Computed values

Compound & Symmetry & Method & Remark & Result & measured \\
\hline
CaMo$_{2}$S$_{3}$ & P$\bar{1}$, No. 2 & r2SCAN & - & mass density 4.29 g/cm3; cohesive energy (E$_{coh}$) 4.93 eV atom⁻¹ & - \\
Ti$_{4}$MoCu$_{3}$ & P4/mmm, No. 123 & r2SCAN & - & mass density 6.72 g/cm3 & - \\
hexagonal perovskite barium nickelate & - & r2SCAN & - & mass density 6.13 g/cm3; decomposition energy ΔE$_{d}$ (compound minus competing phases) -106 meV per atom; cohesive energy (E$_{coh}$) 5.00 eV atom⁻¹ & - \\
non-crystalline 57.5Bi$_{2}$O$_{3}$–19.5Ta$_{2}$O$_{5}$–23WO$_{3}$ (mol%) & - & r²SCAN+rVV10 & a learned potential made the glass & ρ 8.28 g/cm3 & - \\
B27 HfB & - & r2SCAN & - & mass density 12.17 g/cm3; cohesive energy (E$_{coh}$) 7.07 eV atom⁻¹; total density of states (TDOS) at E$_{F}$ 0.371 per eV per atom & density 12.19 g/cm³ (orthorhombic, theoretical density) \\
MnIr2Al4 & R-3m & r2SCAN & - & mass density 8.71 g/cm3; decomposition energy ΔE$_{d}$ (compound minus competing phases) -63 meV per atom; cohesive energy (E$_{coh}$) 5.40 eV atom⁻¹; total density of states (TDOS) at E$_{F}$ 0.26 per eV per atom & - \\
non-crystalline Sb$_{27}$Ge$_{21}$As$_{14}$S$_{38}$ & - & r²SCAN+rVV10 & a learned potential made the glass & ρ 4.381 g/cm3; elastic modulus 29.110 GPa; average atomic coordination 2.860; average distance between bonded atoms 2.492 Å; formation energy E$_{f}$ -0.097 eV atom⁻¹ & - \\
non-crystalline Sb$_{15}$Te$_{65}$S$_{20}$ & - & r²SCAN+rVV10 & a learned potential made the glass & ρ 5.33 g/cm3 & - \\